DFT results

We ran r2SCAN meta-GGA on V2Fe3Ni3 (space group Pmmm, #47) and found that its E_above_hull is 46 meV/atom, its cohesive energy per atom is 4.78 eV/atom, its total DOS at the Fermi energy is 0.54 per eV per atom, its Sommerfeld constant without mass enhancement is 10.08 mJ/(mol K²) and its density ρ is 8.08 g/cm³.
We ran r2SCAN meta-GGA on TaPd6Pt (space group I4/mmm, #139) and found that its E_above_hull is 16 meV/atom, its cohesive energy per atom is 5.15 eV/atom, its total DOS at the Fermi energy is 0.39 per eV per atom, its Sommerfeld constant without mass enhancement is 7.36 mJ/(mol K²), its density ρ is 13.89 g/cm³ and its energy of formation including the spin-orbit interaction is -0.365 eV/atom.